First-principles data

crystal & symmetry & case & functional & r2SCAN resistivity of a square wire of width 8 nm at 300 K, including any spin-orbit correction [uOhm cm] \\
\hline
Mg2InB2 & R-3m & spin-orbit: if heavy & r²SCAN & 14.8 \\
TiScB$_4$ & Pmma & spin-orbit: if heavy & r²SCAN & 20.1 \\
Ti$_4$ON$_4$ & I4/m & spin-orbit: if heavy & r²SCAN & 20.6 \\